## vertical InSe/WTeS heterostructure of monolayers
r2SCAN+rVV10 with HSE06 band edges results
electron barrier from the lower sheet into the upper: 0.335 eV

## vertical MoTeS/PbI₂ heterostructure of monolayers
r2SCAN+rVV10 with HSE06 band edges results
electron barrier from the lower sheet into the upper: -0.476 eV

## vertical Sb₂Te₃/In2Se3-down heterostructure of monolayers
r2SCAN+rVV10 with HSE06 band edges results
electron barrier from the lower sheet into the upper: -0.599 eV

## PtTe2 on PtSe2
r2SCAN+rVV10 with HSE06 band edges results
electron barrier from the lower sheet into the upper: 0.027 eV

## vertical MoTeSe/WS₂ heterostructure of monolayers
r2SCAN+rVV10 with HSE06 band edges results
electron barrier from the lower sheet into the upper: -0.367 eV

## vertical PbI₂/GeBi₂Te₄ heterostructure of monolayers
r2SCAN+rVV10 with HSE06 band edges results
electron barrier from the lower sheet into the upper: 0.431 eV

## vertical BiClTe/SnSe₂ heterostructure of monolayers
r2SCAN+rVV10 with HSE06 band edges results
electron barrier from the lower sheet into the upper: 0.549 eV

## WSeS on SnS2
r2SCAN+rVV10 with HSE06 band edges results
electron barrier from the lower sheet into the upper: 0.906 eV

## PdS2 on PtTe2
r2SCAN+rVV10 with HSE06 band edges results
electron barrier from the lower sheet into the upper: -0.0589 eV

## vertical Ca(OH)₂/WTeS heterostructure of monolayers
r2SCAN+rVV10 with HSE06 band edges results
electron barrier from the lower sheet into the upper: 3.37 eV

## vertical MoTeSe/PtTeS heterostructure of monolayers
r2SCAN+rVV10 with HSE06 band edges results
electron barrier from the lower sheet into the upper: 0.927 eV

## vertical SnS/GeSe heterostructure of monolayers
r2SCAN+rVV10 with HSE06 band edges results
electron barrier from the lower sheet into the upper: 0.191 eV

## vertical ZrSeS/Mo₀.₂₅W₀.₇₅Se₂ heterostructure of monolayers
r2SCAN+rVV10 with HSE06 band edges results
electron barrier from the lower sheet into the upper: -1.22 eV

## vertical PtTeSe/ZrSeS heterostructure of monolayers
r2SCAN+rVV10 with HSE06 band edges results
electron barrier from the lower sheet into the upper: 0.311 eV

## MoTe2 on HfSe2
r2SCAN+rVV10 with HSE06 band edges results
electron barrier from the lower sheet into the upper: 0.950 eV

## PdSe2 on MoSe2
r2SCAN+rVV10 with HSE06 band edges results
electron barrier from the lower sheet into the upper: 0.129 eV